Computed values

LaFBr$_2$ [P6$_3$/mmc, hexagonal] by rVV10 => calculated E$_g$ 3.3 eV
ordered AlAs$_{0.5}$Sb$_{0.5}$ [P$\bar{4}$m2, tetragonal], uniaxial strain ε = -0.5% along [110] by WC => calculated E$_g$ 0.6 eV
molybdenum arsenide MoAs [P4/nmm, tetragonal], keeping the MoSi lattice by LDA => lowest ω$_{opt}$(Γ) (< 0 if imaginary) 173.2 1/cm
lithium yttrium oxide Li$_5$YO$_4$ [P2/m, monoclinic] by r²SCAN => hull distance 39 meV/atom, atomisation energy per atom 4.76 eV/atom, ρ$_{calc}$ 3.20 g/cm³
GaSb$_{0.9375}$As$_{0.0625}$/AlAs heterostructure grown on In$_{0.486}$Ga$_{0.514}$As(110) by HSE06 + SOC => band offset CBM(AlAs) − CBM(GaAs$_{0.0625}$Sb$_{0.9375}$) 0.0809 eV, band offset VBM(GaAs$_{0.0625}$Sb$_{0.9375}$) − VBM(AlAs) 1.36 eV, calculated band gap of GaSb0.9375As0.0625 0.382 eV, calculated band gap of AlAs 1.83 eV
Zr-Ta-Zn compound ZrTaZn$_6$ [P4/mmm, tetragonal] by r²SCAN => reflectance at 450 nm 42 %, reflectance at 550 nm 39 %, reflectance at 633 nm 45 %, reflectance at 650 nm 46 %
AlRbPH [P6$_3$mc, hexagonal] by HSE => calculated E$_g$ 3.0 eV
β-AlGa0.75In0.25O3/β-Ga1.75Al0.25O3 heterostructure grown on β-Ga1.75Al0.25O3(001) by a dielectric-dependent hybrid + SOC (remark: this method failed a lab check: barrier for holes) => band offset VBM(β-AlGa0.75In0.25O3) − VBM(β-Ga1.75Al0.25O3) -0.143 eV
indium vanadium oxide InV$_3$O$_8$ [P1, triclinic] by r2SCAN+U => VB effective density of states at 300 K 1e+20 cm^-3, energy separation to the next valence band of the same spin 0.17 eV, splitting between the highest spin-up and highest spin-down valence states 1.59 eV
Au-Ag compound AuAg$_2$ [Immm, orthorhombic], copper-for-gold substitution, 1-in-9 replacement by r2SCAN+SOC (remark: doubtful: it includes the strain energy of another functional's geometry) => ΔE$_{sub}$ 0.5 eV
manganese iron oxide MnFeO$_2$ [C2/m, monoclinic] by r2SCAN+U => largest local moment 4.17 μB, magnetisation μ$_{0M}$ 0.00 T, energy gain of the FM state over the most stable alternative spin configuration -58 meV per magnetic atom
Ca3EuTi4O12 [Pm] by r²SCAN => magnetic moment per atom 0.0 μ_B/atom